Computed values

| crystal | symmetry | theory | result |
|---|---|---|---|
| SrPd6As4 | P-6m2 | r2SCAN | ε2 at 3 eV excluding the intraband (Drude) term 11; ε2 at 5 eV excluding the intraband (Drude) term 7.1 |
| SrPd4Ag2 | I4/mmm, #139 | r2SCAN | ε2 at 0.5 eV excluding the intraband (Drude) term 51; ε2 at 0.75 eV excluding the intraband (Drude) term 44; ε2 at 1 eV excluding the intraband (Drude) term 30; ε2 at 1.25 eV excluding the intraband (Drude) term 20; ε2 at 1.5 eV excluding the intraband (Drude) term 15; ε2 at 2 eV excluding the intraband (Drude) term 13 |
| CaNi4Ga6 | P-6m2 | r2SCAN | ε2 at 0.5 eV excluding the intraband (Drude) term 73; ε2 at 0.75 eV excluding the intraband (Drude) term 75; ε2 at 1 eV excluding the intraband (Drude) term 44; ε2 at 1.25 eV excluding the intraband (Drude) term 36; ε2 at 1.5 eV excluding the intraband (Drude) term 26; ε2 at 2 eV excluding the intraband (Drude) term 18 |
| Mg8Ir2Sn | Immm | r2SCAN | ε2 at 3 eV excluding the intraband (Drude) term 12; ε2 at 5 eV excluding the intraband (Drude) term 5.8 |
| Sc2Pt2Ge3 | Cmcm | r2SCAN | ε2 at 0.5 eV excluding the intraband (Drude) term 40; ε2 at 0.75 eV excluding the intraband (Drude) term 25; ε2 at 1 eV excluding the intraband (Drude) term 22; ε2 at 1.25 eV excluding the intraband (Drude) term 20; ε2 at 1.5 eV excluding the intraband (Drude) term 20; ε2 at 2 eV excluding the intraband (Drude) term 23 |
| CaGaSn2 | I4/mmm, #139 | r2SCAN | ε2 at 0.5 eV excluding the intraband (Drude) term 72; ε2 at 0.75 eV excluding the intraband (Drude) term 32; ε2 at 1 eV excluding the intraband (Drude) term 26; ε2 at 1.25 eV excluding the intraband (Drude) term 29; ε2 at 1.5 eV excluding the intraband (Drude) term 35; ε2 at 2 eV excluding the intraband (Drude) term 39 |
| VCoAs | F-43m, #216 | r2SCAN | ε2 at 0.5 eV excluding the intraband (Drude) term 40; ε2 at 0.75 eV excluding the intraband (Drude) term 16; ε2 at 1 eV excluding the intraband (Drude) term 9.7; ε2 at 1.25 eV excluding the intraband (Drude) term 8.2; ε2 at 1.5 eV excluding the intraband (Drude) term 7.8; ε2 at 2 eV excluding the intraband (Drude) term 15 |
| Mg6ZnGa2 | C2/m | r2SCAN | ε2 at 3 eV excluding the intraband (Drude) term 5.9; ε2 at 5 eV excluding the intraband (Drude) term 1.2 |
| BaScF6 | R-3m, #166 | r2SCAN | ε2 at 3 eV excluding the intraband (Drude) term 0.00; ε2 at 5 eV excluding the intraband (Drude) term 0.00 |
| ScZrGa | P63/mmc, #194 | r2SCAN | ε2 at 0.5 eV excluding the intraband (Drude) term 40; ε2 at 0.75 eV excluding the intraband (Drude) term 51; ε2 at 1 eV excluding the intraband (Drude) term 44; ε2 at 1.25 eV excluding the intraband (Drude) term 24; ε2 at 1.5 eV excluding the intraband (Drude) term 21; ε2 at 2 eV excluding the intraband (Drude) term 17 |
| Zr3TcZn2 | P4/mmm, #123 | r2SCAN | ε2 at 3 eV excluding the intraband (Drude) term 19; ε2 at 5 eV excluding the intraband (Drude) term 11 |
| YNiAl2 | Cmcm, #63 | r2SCAN | ε2 at 0.5 eV excluding the intraband (Drude) term 36; ε2 at 0.75 eV excluding the intraband (Drude) term 23; ε2 at 1 eV excluding the intraband (Drude) term 18; ε2 at 1.25 eV excluding the intraband (Drude) term 28; ε2 at 1.5 eV excluding the intraband (Drude) term 30; ε2 at 2 eV excluding the intraband (Drude) term 18 |
| La5Pd5Cu2 | C2/m, #12 | r2SCAN | ε2 at 3 eV excluding the intraband (Drude) term 13; ε2 at 5 eV excluding the intraband (Drude) term 7.2 |
| Sc4As3Te | P63/mmc, #194 | r2SCAN | ε2 at 0.5 eV excluding the intraband (Drude) term 24; ε2 at 0.75 eV excluding the intraband (Drude) term 32; ε2 at 1 eV excluding the intraband (Drude) term 10; ε2 at 1.25 eV excluding the intraband (Drude) term 7.1; ε2 at 1.5 eV excluding the intraband (Drude) term 8.3; ε2 at 2 eV excluding the intraband (Drude) term 9.0 |
| CuS2 | R-3m | r2SCAN | ε2 at 0.5 eV excluding the intraband (Drude) term 11; ε2 at 0.75 eV excluding the intraband (Drude) term 9.2; ε2 at 1 eV excluding the intraband (Drude) term 7.7; ε2 at 1.25 eV excluding the intraband (Drude) term 11; ε2 at 1.5 eV excluding the intraband (Drude) term 6.9; ε2 at 2 eV excluding the intraband (Drude) term 2.3 |
| La6NiAl2 | P-62m, #189 | r2SCAN | ε2 at 0.5 eV excluding the intraband (Drude) term 113; ε2 at 0.75 eV excluding the intraband (Drude) term 83; ε2 at 1 eV excluding the intraband (Drude) term 62; ε2 at 1.25 eV excluding the intraband (Drude) term 39; ε2 at 1.5 eV excluding the intraband (Drude) term 30; ε2 at 2 eV excluding the intraband (Drude) term 20 |